Computed values

ordered ZrAuIn0.5Al0.5 [Pm, monoclinic] was studied in r²SCAN, where its mean Bader basin volume (Zr) equals 15.6 Å³, its mean Bader basin volume (Au) equals 32.0 Å³, its mean Bader basin volume (In) equals 22.9 Å³ and its mean Bader basin volume (Al) equals 11.8 Å³.
SnRu5Y2B2 [P4/mbm, tetragonal] was studied in r²SCAN, where its mean Bader basin volume (Y) equals 13.1 Å³, its mean Bader basin volume (Ru) equals 17.3 Å³, its mean Bader basin volume (Sn) equals 17.3 Å³ and its mean Bader basin volume (B) equals 8.3 Å³.
Within r²SCAN, Cr2Os3Ir3 [Pm] is found to have a mean Bader basin volume (Cr) of 8.7 Å³, a mean Bader basin volume (Os) of 14.8 Å³ and a mean Bader basin volume (Ir) of 15.5 Å³.
Within r²SCAN, GaZrSc2 [P4/mmm, tetragonal] is found to have a mean Bader basin volume (Sc) of 14.1 Å³, a mean Bader basin volume (Zr) of 25.0 Å³ and a mean Bader basin volume (Ga) of 30.7 Å³.
Within r²SCAN, In2Rh3Nb2 [R-3m, rhombohedral] is found to have a mean Bader basin volume (Nb) of 14.1 Å³, a mean Bader basin volume (Rh) of 19.1 Å³ and a mean Bader basin volume (In) of 20.5 Å³.
Within r²SCAN, Ir5Ba6O16 [Cmce, orthorhombic] is found to have a mean Bader basin volume (Ba) of 23.0 Å³, a mean Bader basin volume (Ir) of 11.8 Å³ and a mean Bader basin volume (O) of 12.8 Å³.
BiLa7Sb2N2 [I4/mmm, tetragonal] was studied in r2SCAN+rVV10, where its mean Bader basin volume (La) equals 24.4 Å³, its mean Bader basin volume (Bi) equals 40.4 Å³, its mean Bader basin volume (Sb) equals 48.5 Å³ and its mean Bader basin volume (N) equals 14.3 Å³.
Within r²SCAN, CuScSi [Pnma, orthorhombic] is found to have a mean Bader basin volume (Sc) of 11.0 Å³, a mean Bader basin volume (Cu) of 15.0 Å³ and a mean Bader basin volume (Si) of 20.6 Å³.